Calculated properties

r2SCAN+rVV10 run on C₉H₆DyN₃O₇ (P1̄, No. 2) finished: effective mass of electrons in the layer plane = 4.2 mₑ, conduction-band density-of-states effective mass = 5.4 mₑ, conduction-band effective DOS at 300 K = 3.1e+20 cm⁻³, energy separation between the two lowest conduction bands = 0.18 eV, hole effective mass = 9.6 mₑ, intralayer hole effective mass = 16 mₑ
r2SCAN+rVV10 run on AuRhTe4 (C2/m) finished: imaginary part of the interband dielectric function at 3 eV = 12, imaginary part of the interband dielectric function at 5 eV = 5.3
r2SCAN+U run on K₂NpMoO₆ (I4/mmm, No. 139) finished: convex hull distance ΔE_hull = 168 meV per atom, mass density = 6.08 g/cc
r2SCAN run on Co₃Ni (I4/mmm, No. 139) finished: calculated VBM–CBM gap = 0.00 eV
r2SCAN+rVV10 run on amorphous Sn8Te85S7 (remark: a learned potential made the glass) finished: harmonic specific heat at 100 K = 0.174 kJ/(kg K), harmonic specific heat at 150 K = 0.190 kJ/(kg K), harmonic specific heat at 200 K = 0.197 kJ/(kg K), harmonic specific heat at 250 K = 0.201 kJ/(kg K), harmonic specific heat at 300 K = 0.203 kJ/(kg K), harmonic specific heat at 400 K = 0.205 kJ/(kg K)
HSE06 with spin–orbit coupling run on skutterudite IrSb₃, conduction electrons finished: peak thermoelectric power factor per relaxation time at 300 K for a thermopower magnitude of 100 μV/K or more = 18 ×10¹⁰ W/(m K² s)
r2SCAN+rVV10 run on Zn(IO₃)(OH) (Cc, No. 9) (remark: without LO-TO splitting) finished: maximum zone-center phonon frequency (no LO-TO splitting) = 3671 cm^-1
r2SCAN run on MgZnO2 (I-42d), at 300 K finished: a-axis phonon thermal conductivity κ_ph = 29 W/m-K, b-direction phonon thermal conductivity k_ph = 29 W/m-K, lattice thermal conductivity κ_l in the c direction = 31 W/m-K
r2SCAN+rVV10 run on Rb2AgHg2Cl8 (C2/m) finished: phonon cut-off frequency ν_max = 347 cm^-1, highest zone-centre LO frequency = 346 cm^-1, mean phonon frequency = 126 cm^-1, Θ_D from the first moment of the phonon DOS = 242 K, max. phononic bandgap width = 42 cm^-1, zero-point energy = 23.4 meV per atom
r2SCAN run on Sr₆Cu₂AuBi₃ (Immm, No. 71), at the lattice parameters of Ca₆Cu₂AuBi₃ finished: lowest q = 0 optical phonon frequency ν_opt (minus sign if imaginary) = 35.14 cm^-1
r2SCAN+rVV10 run on WMoTe₂Se₂ (P3m1, No. 156) finished: one-dimensional r.m.s. amplitude of vibration of tungsten atoms at 298 K = 0.070 Å, one-dimensional r.m.s. amplitude of vibration of molybdenum atoms at 298 K = 0.071 Å, one-dimensional r.m.s. amplitude of vibration of tellurium atoms at 298 K = 0.076 Å, one-dimensional r.m.s. amplitude of vibration of selenium atoms at 298 K = 0.077 Å
HSE06 run on Cs₂MgCdAs₂ (P4̄m2, No. 115) finished: calculated E_g^dir = 1.35 eV, calculated band gap in the presence of spin-orbit coupling = 1.19 eV
r2SCAN run on SrYIn (I4/mmm, No. 139) finished: real part of the dielectric function at 633 nm = -4.7, imaginary part of the dielectric constant at a wavelength of 633 nm = 23
HSE06 run on In6MoO12 (R-3) finished: calculated VBM–CBM gap = 3.67 eV
r2SCAN run on LaMgSn₆ (P4/mmm, No. 123) finished: imaginary part of the interband dielectric function at 0.5 eV = 123, imaginary part of the interband dielectric function at 0.75 eV = 97, imaginary part of the interband dielectric function at 1 eV = 76, imaginary part of the interband dielectric function at 1.25 eV = 62, imaginary part of the interband dielectric function at 1.5 eV = 39, imaginary part of the interband dielectric function at 2 eV = 26
r2SCAN run on Ni₃SiP (Pmc2₁, No. 26) finished: avg. Bader vol. (Ni) = 11.5 Å^3, avg. Bader vol. (Si) = 12.0 Å^3, avg. Bader vol. (P) = 16.2 Å^3
DD-RSH-CAM run on AgCuGa2Se4 (I-4), Sr on Ag's site finished: (+1/0) defect level above the top of the valence band = 1.81 eV, (+1/0) defect level below the bottom of the conduction band = 0.01 eV
PBEsol run on Ga3AlPSb3 (Amm2) finished: modulus of rigidity (Hill average) = 32.08 GPa, Young's modulus (Voigt–Reuss–Hill average) = 80.90 GPa, Poisson's ratio (Hill) = 0.261, empirical Vickers hardness estimate = 4.844 GPa, longitudinal sound velocity v_l (polycrystalline) = 4.476 km s⁻¹, transverse elastic wave velocity in the polycrystal = 2.545 km s⁻¹
r2SCAN+rVV10 run on Na₂Ir(OH)₆(111) surface (P1̄, No. 2), terminated by 3 H over 3 O, from the bulk band edges finished: surface ionization potential = 3.28 eV
MACE-MPA-0 (machine-learned potential) run on NaCdSi (P4/nmm, No. 129) finished: elastic stiffness constant C44 = 15.57 GPa, Poisson's ratio (Hill) = 0.309, longitudinal sound velocity v_l (polycrystalline) = 3.711 km s⁻¹, transverse elastic wave velocity in the polycrystal = 1.951 km s⁻¹, θ_D from the mean sound velocity = 224.6 K
r2SCAN+rVV10 with HSE06 band edges run on R3̄m CuCrO₂(11̄02)/Fm3̄m LaP(100) interface finished: valence band offset (CuCrO₂ relative to LaP) = -1.28 eV, conduction band offset (CuCrO₂ relative to LaP) = 1.91 eV
optB86b-vdW run on ICl (Cmcm, No. 63) (remark: doubtful: it relaxed to a cell whose proportions differ from the given one's by over 8%) finished: lowest q = 0 optical phonon frequency ν_opt (minus sign if imaginary) = 52.58 cm^-1
r2SCAN+rVV10 run on Pnma PtSi(100) on Cmcm CaSO4(100) finished: shortest film–substrate distance = 1.80 Å, interfacial dipole shift = 0.85 eV
r2SCAN with spin–orbit coupling run on Ba₄As₂S (I4̄2d, No. 122) finished: undoped Seebeck coefficient at 900 K = -396 μV/K